crystal; space group; case; functional; result
CaMg2Bi2; P-3m1; Fe on Mg's site, in the growth that favours it most; r2SCAN+rVV10 with HSE06 band edges; "defect formation energy at the valence band maximum (q = +1) 1.35 eV; defect formation energy at the valence band maximum (q = 0) 1.35 eV; defect formation energy at the valence band maximum (q = -1) 1.94 eV"
MnCo8; I4/mmm, #139; (100) surface; r2SCAN; specific surface energy 2.54 J/m2
CuInO(PO4); Pnma; -; HSE06; calculated band gap Eg 4.11 eV
KZnCl3; Cmc2_1, #36; -; rVV10; lowest optical phonon frequency at Γ (imaginary shown as negative) 22.00 1/cm